Computed values

We ran r²SCAN on the (001) Ge$_3$IrSr surface (I4mm) (top layer Sr, then Ge and, on the other side, top layer Ir, then 2 Ge) and found that its mean surface energy is 1.36 J/m² and its mean tensile surface stress averaged over directions is 0.9 N/m. When the (001) Ge$_2$Sb$_2$TaTi surface (P4mm) (top layer Sb, then Ti and, on the other side, top layer Sb, then Ta) is calculated with r²SCAN, the mean surface energy is 0.90 J/m² and the mean tensile surface stress averaged over directions is 1.8 N/m. When the (10$\bar{1}$) C$_3$GaNSi$_3$ surface (Pm) (top layer Ga, then C and, on the other side, top layer C, then Si) is calculated with r²SCAN, the mean surface energy is 3.76 J/m² and the mean tensile surface stress averaged over directions is 0.0 N/m. When the (012) surface of Mn3CoB4 (Pm) (ending in 2 B over MnCo and, on the other side, ending in 2 B over 2 Mn) is calculated with r²SCAN, the mean surface energy is 2.12 J/m² and the mean tensile surface stress averaged over directions is 3.2 N/m. When the (100) antiperovskite OPbSr$_3$ surface (top layer SrPb, then Sr$_2$O and, on the other side, top layer Sr$_2$O, then SrPb) is calculated with r²SCAN+rVV10, the mean surface energy is 0.94 J/m² and the mean tensile surface stress averaged over directions is 0.9 N/m. When the (001) LaNiRuSi$_2$ surface (I$\bar{4}$m2) (top layer half a plane of La, then Si) is calculated with r²SCAN, the mean surface energy is 1.44 J/m² and the mean tensile surface stress averaged over directions is 1.0 N/m. We ran r²SCAN+rVV10 on the (001) Ag$_2$S$_2$SnTe$_2$Zn surface (Fmm2) (top layer half a plane of Ag, then 2 S and, on the other side, top layer half a plane of Ag, then 2 Te) and found that its mean surface energy is 0.48 J/m² and its mean tensile surface stress averaged over directions is -0.4 N/m. We ran r²SCAN+rVV10 on the (110) ordered AgInTe$_{0.5}$Se$_{1.5}$ surface (C2) (top layer Ag, then Se and, on the other side, top layer Se, then In) and found that its mean surface energy is 0.46 J/m² and its mean tensile surface stress averaged over directions is 0.0 N/m. We ran r²SCAN on the (001) AlSr$_3$Zn$_3$ surface (C2/m) (top layer SrZn, then Sr and, on the other side, top layer SrZn, then SrZn, SrZn and Sr) and found that its mean surface energy is 0.62 J/m² and its mean tensile surface stress averaged over directions is 0.3 N/m. We ran r²SCAN on the (101) tetragonal Heusler FeRh$_2$Sn surface (top layer Sn, then Rh and, on the other side, top layer Rh, then Fe) and found that its mean surface energy is 2.02 J/m² and its mean tensile surface stress averaged over directions is 3.5 N/m. We ran r²SCAN on the (001) AlIr$_4$Si$_3$Sr$_2$ surface (P$\bar{4}$m2) (top layer Si, then 2 Ir and, on the other side, top layer Sr, then Ir) and found that its mean surface energy is 1.26 J/m² and its mean tensile surface stress averaged over directions is 1.5 N/m. When the (111) AuLiMgSn surface (F$\bar{4}$3m) (top layer Li, then Sn and, on the other side, top layer Mg, then Au) is calculated with r²SCAN, the mean surface energy is 0.55 J/m² and the mean tensile surface stress averaged over directions is 2.6 N/m. When the (100) CuMn$_2$Ti$_3$ surface (P4/mmm) (top layer 3 Ti, then Mn$_2$Cu and, on the other side, top layer Mn$_2$Cu, then 3 Ti) is calculated with r²SCAN, the mean surface energy is 1.84 J/m² and the mean tensile surface stress averaged over directions is 2.2 N/m. When the (010) In$_2$Mg$_5$ surface (Ibam) (top layer Mg, then Mg and In and, on the other side, top layer Mg, then In) is calculated with r²SCAN, the mean surface energy is 0.72 J/m² and the mean tensile surface stress averaged over directions is 0.6 N/m. We ran r²SCAN+rVV10 on the (20$\bar{1}$) ordered CuInTe$_{1.5}$S$_{0.5}$ surface (C2) (top layer Cu, then S and, on the other side, top layer Te, then In, Te and In) and found that its mean surface energy is 0.53 J/m² and its mean tensile surface stress averaged over directions is -0.1 N/m. We ran r²SCAN on an antiperovskite Sm3TlC(100) slab (outermost layer Sm2C, subsurface SmTl and, on the other side, outermost layer SmTl, subsurface Sm2C) and found that its mean surface energy is 1.03 J/m² and its mean tensile surface stress averaged over directions is 0.9 N/m. We ran r²SCAN on the (101) Hf$_3$Ni$_4$Sb$_4$ surface (I$\bar{4}$2m) (top layer Sb, then Ni and, on the other side, top layer Ni, then HfSb and Ni) and found that its mean surface energy is 1.63 J/m² and its mean tensile surface stress averaged over directions is 1.1 N/m. We ran r²SCAN+rVV10 on the (10$\bar{1}$) selenium monosulfide surface (P1) (top layer half a plane of S, then S and Se and, on the other side, top layer half a plane of S, then Se) and found that its mean surface energy is 0.22 J/m² and its mean tensile surface stress averaged over directions is 0.3 N/m. We ran r²SCAN on the (0001) Al$_2$C$_3$Hf$_5$ surface (R$\bar{3}$m) (top layer Hf, then C and, on the other side, top layer Al, then Hf and C) and found that its mean surface energy is 2.07 J/m² and its mean tensile surface stress averaged over directions is 2.1 N/m. We ran r²SCAN on the (100) surface of MgMo2Si2 (P4/mbm) (ending in Mg over Si and, on the other side, ending in Si over Mo) and found that its mean surface energy is 2.20 J/m² and its mean tensile surface stress averaged over directions is 2.6 N/m. We ran r²SCAN on the (01-12) surface of CaSc3(BO3)4 (R32) (ending in O over O and CaScB2O2 and, on the other side, ending in O over 2 O) and found that its mean surface energy is 0.96 J/m² and its mean tensile surface stress averaged over directions is 0.2 N/m. We ran r²SCAN on the (001) surface of HfTiCu2Si4 (P4mm) (ending in 2 Cu over Si and Hf and, on the other side, ending in Si over Ti) and found that its mean surface energy is 2.03 J/m² and its mean tensile surface stress averaged over directions is 2.1 N/m. We ran r²SCAN on the (11-20) surface of Ti3Rh2In3 (P-62m) (ending in 2 Rh over Ti and, on the other side, ending in 2 In over In) and found that its mean surface energy is 1.62 J/m² and its mean tensile surface stress averaged over directions is 2.3 N/m. We ran r²SCAN on the (100) surface of Sc5MgCo4 (P4/mmm) (ending in 5 Sc over MgCo4 and, on the other side, ending in MgCo4 over 5 Sc) and found that its mean surface energy is 1.86 J/m² and its mean tensile surface stress averaged over directions is 0.9 N/m. We ran r²SCAN on the (211) Ag$_2$MgO$_4$ surface (I4$_1$/a) (top layer Ag, then O and, on the other side, top layer 2 O, then MgO) and found that its mean surface energy is 1.01 J/m² and its mean tensile surface stress averaged over directions is 1.6 N/m. We ran r²SCAN+rVV10 on the (101) surface of MgZnSn2As4 (I-4) (ending in As over Zn, As and Sn and, on the other side, ending in Mg over As) and found that its mean surface energy is 0.96 J/m² and its mean tensile surface stress averaged over directions is 1.2 N/m. When the (001) Bi$_3$NbO$_7$ surface (P$\bar{1}$) (top layer half a plane of Bi, then O and, on the other side, top layer half a plane of Bi, then O, Bi and O) is calculated with r²SCAN, the mean surface energy is 0.56 J/m² and the mean tensile surface stress averaged over directions is -0.3 N/m. We ran r²SCAN on the (100) surface of TmNiBi (F-43m) (ending in Ni over TmBi and, on the other side, ending in TmBi over Ni) and found that its mean surface energy is 1.29 J/m² and its mean tensile surface stress averaged over directions is 0.1 N/m.